Computed values

PBEsol run on GePb2Si7 (Imm2, no. 44) finished: unit-cell volume = 470.9 Å³, number of formula units Z = 2
r²SCAN run on AsLuS (Pnma, no. 62) finished: unit-cell volume (Z = 4) = 235.9 Å³
PBEsol run on CuPt2Si (P4/mmm, no. 123) finished: unit-cell volume (Z = 1) = 54.14 Å³
MACE-MPA-0 (machine-learned potential) run on CdPb4S5 (Immm, no. 71) finished: unit-cell volume = 518.3 Å³, number of formula units Z = 2